Simulation summary

* MoGeSi (space group P4/nmm): DFT-r2SCAN DOS(EF) 0.12 per eV per atom